According to an optimally tuned hybrid with spin-orbit coupling, monoclinic Cu2ZnSiSe2S2 (C2) has a calculated bandgap of 2.25 eV.